{"compound": "ilmenite-type NiMnO3", "space_group": "#148", "system": "start: r²SCAN", "method": "spin-polarised G0W0 from r²SCAN (with PBEsol+U's spin-orbit coupling added)", "band gap by G0W0 from r2SCAN with spin-orbit coupling [eV]": 2.44, "splitting of the conduction edge between the spins by G0W0 from r2SCAN with spin-orbit coupling [eV]": 0.08, "margin from the conduction edge up to the lowest empty d level by G0W0 from r2SCAN with spin-orbit coupling [eV]": 0.00}